When Hg₂(HF₂)F₄ (space group C2/m) is calculated with DFT-r2SCAN, the unscreened Drude ħω_p is 2.38 eV, the minimum unscreened plasma energy over polarizations is 0.23 eV, the lowest plasmon energy is 2.43 eV, the interband absorption edge is 0.90 eV, the width of the transparency window above the plasmon is 2.00 eV and the absorptance averaged over the solar spectrum in the opaque limit is 72 %.

We ran DFT-r2SCAN on Sc₃Sn (space group P6₃/mmc) and found that its unscreened Drude ħω_p is 2.66 eV, its minimum unscreened plasma energy over polarizations is 2.60 eV, its lowest plasmon energy is 14.21 eV, its absorptance averaged over the solar spectrum in the opaque limit is 50 %, its T_vis of a 10 nm film is 26 % and its width of the photon-energy range with hyperbolic dispersion is 0.00 eV.

When Hf₂Cu₂Al₃ (space group Cmcm) is calculated with DFT-r2SCAN, the unscreened Drude ħω_p is 3.28 eV, the minimum unscreened plasma energy over polarizations is 2.70 eV, the lowest plasmon energy is 16.19 eV, the absorptance averaged over the solar spectrum in the opaque limit is 42 %, the T_vis of a 10 nm film is 20 % and the width of the photon-energy range with hyperbolic dispersion is 0.00 eV.

We ran DFT-r2SCAN on Mg2Cu2Au3 (space group Cmmm) and found that its unscreened Drude ħω_p is 7.68 eV, its minimum unscreened plasma energy over polarizations is 7.01 eV, its −ε1/ε2 at 633 nm is 1.5, its absorptance averaged over the solar spectrum in the opaque limit is 20 %, its T_vis of a 10 nm film is 33 % and its width of the photon-energy range with hyperbolic dispersion is 0.00 eV.

When Pd₅AlSb (space group P4/mmm) is calculated with DFT-r2SCAN, the unscreened Drude ħω_p is 3.53 eV, the minimum unscreened plasma energy over polarizations is 3.12 eV, the −ε1/ε2 at 633 nm is 0.53, the absorptance averaged over the solar spectrum in the opaque limit is 34 %, the T_vis of a 10 nm film is 20 % and the width of the photon-energy range with hyperbolic dispersion is 0.00 eV.

When Sc₂InS (space group R3m) is calculated with DFT-r2SCAN, the unscreened Drude ħω_p is 3.45 eV, the minimum unscreened plasma energy over polarizations is 2.31 eV, the lowest plasmon energy is 13.19 eV, the absorptance averaged over the solar spectrum in the opaque limit is 46 %, the T_vis of a 10 nm film is 28 % and the width of the photon-energy range with hyperbolic dispersion is 0.00 eV.

We ran DFT-r2SCAN on SrPt2CuGa (space group I-4m2) and found that its unscreened Drude ħω_p is 4.39 eV, its minimum unscreened plasma energy over polarizations is 3.55 eV, its lowest plasmon energy is 12.75 eV, its −ε1/ε2 at 633 nm is 0.01, its absorptance averaged over the solar spectrum in the opaque limit is 42 % and its T_vis of a 10 nm film is 29 %.

We ran DFT-r2SCAN on Sc₂Pd₃Ag₄ (space group C2/m) and found that its unscreened Drude ħω_p is 4.36 eV, its minimum unscreened plasma energy over polarizations is 4.18 eV, its lowest plasmon energy is 9.16 eV, its absorptance averaged over the solar spectrum in the opaque limit is 45 %, its T_vis of a 10 nm film is 29 % and its width of the photon-energy range with hyperbolic dispersion is 0.00 eV.

We ran DFT-r2SCAN on VFe8 (space group I4/mmm) and found that its unscreened Drude ħω_p is 4.91 eV, its minimum unscreened plasma energy over polarizations is 4.76 eV, its lowest plasmon energy is 7.15 eV, its absorptance averaged over the solar spectrum in the opaque limit is 40 %, its T_vis of a 10 nm film is 20 % and its width of the photon-energy range with hyperbolic dispersion is 0.00 eV.

When Sr₃In₈Al₃ (space group Immm) is calculated with DFT-r2SCAN, the unscreened Drude ħω_p is 4.53 eV, the minimum unscreened plasma energy over polarizations is 3.75 eV, the lowest plasmon energy is 11.39 eV, the −ε1/ε2 at 633 nm is 0.35, the absorptance averaged over the solar spectrum in the opaque limit is 30 % and the T_vis of a 10 nm film is 15 %.

We ran r²SCAN+rVV10 on Ba2IrSnN (space group P4/mmm) and found that its unscreened Drude ħω_p is 4.22 eV, its minimum unscreened plasma energy over polarizations is 3.53 eV, its lowest plasmon energy is 10.53 eV, its −ε1/ε2 at 633 nm is 0.98 and its absorptance averaged over the solar spectrum in the opaque limit is 42 %.

When Ta3NbPt (space group P21/m) is calculated with DFT-r2SCAN, the unscreened Drude ħω_p is 4.23 eV, the minimum unscreened plasma energy over polarizations is 3.50 eV, the lowest plasmon energy is 21.89 eV, the −ε1/ε2 at 633 nm is 0.24, the absorptance averaged over the solar spectrum in the opaque limit is 35 % and the T_vis of a 10 nm film is 18 %.